TiSnF6 [R-3] by r2SCAN meta-GGA → total magnetic moment 0.00 μB per formula unit
ErTa2B6 [P6/mmm] by DFT (PBE) (remark: 4f moments left out) → net magnetic moment 0.00 μB/formula unit
MoPtSi [Pnma] by r2SCAN meta-GGA → magnetic moment per formula unit 0.00 μB
CoCu [Pm-3m] by r2SCAN meta-GGA (remark: another spin order may be lower) → total magnetization per formula unit 1.78 μ_B